{"compound": "C7H9CuMo3N5O10", "space_group": "P2_1/m, #11", "method": "r2SCAN+rVV10 shifted to the HSE06 gap", "refractive index at 589 nm (along b)": 1.95, "refractive index at 589 nm (at 41° from a)": 2.04, "refractive index at 589 nm (at 42° from c)": 2.07}
{"compound": "Ti4BiSb", "space_group": "I4mm", "method": "r2SCAN", "bulk modulus [GPa]": 92}